Computed values

DFT (r2SCAN) run on NiAu₂Zn (space group Pmmm) finished: density of states N(E) averaged over approximately EF ± 0.2 eV = 0.480 states/eV per atom, average vF = 6.224 10⁵ m/s
DFT (r2SCAN) run on HgCd₄F₁₀ (space group R3̄m) finished: cell volume per atom = 13 Å^3/atom
DFT (r2SCAN) run on Li₃TlRh₂O₆ (space group C2/m) finished: E_hull = 48 meV/atom, E_coh = 4.25 eV/atom, crystallographic density Dx = 7.06 g/cc, formation energy per atom including spin-orbit coupling = -1.351 eV/atom
DFT (r2SCAN) run on Sc₂RhSi (space group Amm2) finished: bulk modulus B = 104 GPa
r2SCAN+rVV10 run on Ca2ZnSb2 (space group Ibam) finished: interband contribution to ε2 at 3 eV = 15, interband contribution to ε2 at 5 eV = 8.1
HSE06 + spin-orbit coupling run on In0.375Ga0.625As0.875P0.125/GaAs on GaAs(110) finished: Ec(GaAs) - Ec(In₀.₃₇₅Ga₀.₆₂₅As₀.₈₇₅P₀.₁₂₅) = 0.170 eV, Ev(In₀.₃₇₅Ga₀.₆₂₅As₀.₈₇₅P₀.₁₂₅) - Ev(GaAs) = 0.134 eV, theoretical Eg(In₀.₃₇₅Ga₀.₆₂₅As₀.₈₇₅P₀.₁₂₅) = 1.001 eV, theoretical Eg(GaAs) = 1.304 eV
vdW-DF run on Ir2PdZn4 (space group I4/mmm) finished: density of states N(E) averaged over approximately EF ± 0.4 eV = 0.237 states/eV per atom
hybrid DFT (HSE06) run on Rb₂RuO₄ (space group Pnma) finished: magnitude of the largest Ru magnetic moment within atomic spheres = 0.82 Bohr magnetons, magnitude of the largest O magnetic moment within atomic spheres = 0.18 Bohr magnetons
r2SCAN + spin-orbit coupling run on C₁₉H₂₄N₄O₂ (space group P1) finished: SOC-induced valence-band spin splitting = 0.00 meV, spin splitting of the conduction band = 0.00 meV
hybrid DFT (HSE06) run on HfO₂ (space group Pca2₁), complex of a hydrogen interstitial defect and substitutional strontium on the hafnium site (Hᵢ–Sr_Hf) finished: charge-state transition level (1-/3-) referenced to the VBM = 4.14 eV, charge-state transition level (1-/3-) under the CBM = 1.95 eV
r2SCAN+U run on Ca₂TiVO₆ (space group P2₁/c) finished: magnetic polarization J = 0.11 T
hybrid DFT (HSE06) run on PdAuCuSn₂ (space group P3m1) finished: wavenumber of the lowest-lying optical phonon at the Brillouin zone centre (negative if imaginary) = 42.80 cm⁻¹
DFT (r2SCAN) run on La₄Pd₁₂Al (space group Im3̄m) finished: bulk modulus B = 120 GPa
r2SCAN+rVV10 run on Rb₂GdTbTe₄ (space group P3̄m1) finished: net magnetic moment excluding Tb 4f moments = 0.00 μB per formula unit
DFT (r2SCAN) run on ZrRhSn (space group P6̄2c) finished: worst-axis resistivity scaling figure of merit ρ0 × λ = 103 ×10⁻¹⁶ Ω m²
DFT (r2SCAN) run on ScIn₅ (space group Cmmm) finished: average partial charge on scandium by Bader partitioning = 1.38 e, average partial charge on indium by Bader partitioning = -0.28 e
DFT (r2SCAN) run on MgHfCo2 (space group Fm-3m) finished: formation energy from the elements = -0.1 eV/atom
hybrid DFT (HSE06) run on Rb₂MnSiTe₄ (space group I4̄2m) finished: theoretical smallest direct band-gap energy Eg,dir = 2.12 eV, theoretical E_gap with SO coupling = 1.77 eV
DFT (r2SCAN) run on La₃Ir₄Ga₇ (space group C2/m) finished: cell volume per atom = 19 Å^3/atom
DFT (r2SCAN) run on Cd₂HgZnS₄ (space group P4̄m2) finished: wavenumber of the lowest-lying optical phonon at the Brillouin zone centre (negative if imaginary) = 23.32 cm⁻¹, isotropic average of the lattice thermal conductivity tensor at 300 K = 1.834 W m-1 K-1, in-plane (⊥ c) lattice thermal conductivity at 300 K = 2.220 W m-1 K-1, lattice thermal conductivity κL along c at 300 K = 1.062 W m-1 K-1, lattice thermal conductivity (κxx + κyy + κzz)/3 at 300 K with one isotope per element = 1.871 W m-1 K-1
DFT (r2SCAN) run on Cs₂ZnSi(010) surface (space group Cmcm), 11.6 Å film finished: workfunction = 1.9 eV
r2SCAN+U run on Mn₃O₅ (space group P1̄) finished: formation energy from the elements = -1.9 eV/atom
r2SCAN+rVV10 run on AgZn₂AlTe₄ (space group I4̄) finished: crystallographic density Dx = 5.53 g/cc, energy relative to the most stable decomposition products = 12 meV/atom, E_coh = 2.99 eV/atom
hybrid DFT (HSE06) run on Zr₂N₂Po (space group P6₃/mmc) finished: formation energy from the elements = -1.4 eV/atom